Computed values

Pb2CrUO6 (#12); r²SCAN+U; distance to the next valence band of its spin 0.06 eV
Ba2CoMoO6 (#225); r²SCAN+U; distance to the next valence band of its spin 0.01 eV
Bi6TcO12 (P-1); r2SCAN; distance to the next valence band of its spin 0.66 eV
Nd2Br5 (#11); r²SCAN+rVV10; distance to the next valence band of its spin 0.00 eV
CeBr2F (#160); r²SCAN+rVV10; distance to the next valence band of its spin 1.80 eV; distance to the valence top of the other spin 1.85 eV
Tl3La2CeTe6 (#12); r²SCAN+rVV10; distance to the next valence band of its spin 0.05 eV; distance to the valence top of the other spin 0.01 eV
BiMoO4 (Pnc2); r²SCAN+U; distance to the next valence band of its spin 0.46 eV
Eu2SiO4 (P21/c); r2SCAN; distance to the next valence band of its spin 0.00 eV
Li4AlRuO6 (#5); r2SCAN; distance to the next valence band of its spin 0.11 eV
CuMgPtO4 (#74); r2SCAN; distance to the next valence band of its spin 0.07 eV